Calculated properties

## monoclinic Ti3VMoC5 in Cm
DFT-PBEsol results
unit cell volume: 193.2 Å³
number of formula units Z: 2

## monoclinic ScRh6C2Se2 in Pm
DFT-PBEsol results
unit-cell volume (Z = 1): 153.8 Å³

## Mg2AuInS4 in Amm2
DFT-PBEsol results
unit-cell volume (Z = 2): 366.9 Å³

## Sc2Bi3Sb3S12 in R3
DFT-r2SCAN results
unit cell volume (hexagonal axes, 60 atoms): 1587 Å³
volume per atom: 26.46 Å³

## cubic SbAl3As4 in P-43m
DFT-PBEsol results
unit cell volume: 200.7 Å³
number of atoms in the cell: 8

## hexagonal Ti3Pt3GeSi2 in P-6
DFT-PBEsol results
conventional cell volume: 133.6 Å³
number of formula units Z: 1

## triclinic Ba6Al4(B6O13)(B6O14)(BO3)2 in P-1
DFT-PBEsol results
volume of the unit cell (114 atoms): 1419 Å³

## monoclinic La2Fe3O7 in P2_1
DFT-r2SCAN results
cell volume V (Z = 2): 337.4 Å³

## orthorhombic MnFe2Al3 in Cmmm
DFT-HSE06 results
cell volume V (12 atoms): 166.4 Å³

## rhombohedral Mg2SnGeO6 in R3
SevenNet-l3i5 (machine-learned potential) results
conventional cell volume (hexagonal axes): 327.1 Å³
number of formula units Z: 3
volume per atom: 10.90 Å³

## Li4Hf2O5 in P1
DFT-r2SCAN results
volume of the unit cell (11 atoms): 121.4 Å³

## Si5C3 in P-43m
SCAN results
volume of the conventional unit cell: 99.85 Å³
number of atoms in the cell: 8

## tetragonal BaIrCoB2 in I-4m2
MACE-MPA-0 (machine-learned potential) results
cell volume: 172.5 Å³
number of formula units Z: 2

## hexagonal LiMg4As3 in P-6m2
PET-OMAD-S (machine-learned potential) results
unit-cell volume: 170.0 Å³
number of atoms in the cell: 8

## orthorhombic AuPb4 in Ccce
DFT-PBE results
conventional cell volume: 610.2 Å³
number of atoms in the cell: 20

## Zr7C2N6 in P4332
DFT-PBEsol results
volume of the unit cell: 760.2 Å³
number of atoms in the cell: 60

## monoclinic Na2ZnCoF6 in C2/m
r2SCAN+U results
unit-cell volume (Z = 2): 226.6 Å³

## rhombohedral Cs2PbHgF6 in R-3
r2SCAN+rVV10 results
volume of the conventional unit cell (hexagonal axes, 30 atoms): 611.1 Å³

## double perovskite K2LiInF6
DFT-r2SCAN results
unit cell volume (40 atoms): 552.8 Å³
volume per atom: 13.82 Å³

## monoclinic Cu16In7BO32 in C2
r2SCAN+U results
volume of the unit cell (Z = 2): 1145 Å³
volume per atom: 10.22 Å³

## Sr12Cu5In in Immm
DFT-r2SCAN results
unit cell volume (36 atoms): 1308 Å³

## L10 PdAu
PET-OMAD-S (machine-learned potential) results
cell volume: 31.36 Å³
number of atoms in the cell: 2

## ErMo2O7 in I4/mmm
DFT-r2SCAN results
unit-cell volume: 242.2 Å³
number of formula units Z: 2

## tetragonal CuAgAl2Se4 in I-4
PET-OMAD-S (machine-learned potential) results
unit-cell volume (16 atoms): 362.2 Å³